Calculated properties

Calculations on Sr4CuPd3 (Pm) with PET-MAD-S 1.6 (machine-learned potential) yield a volume of the conventional unit cell of 264.4 Å³ and a number of atoms in the cell of 8.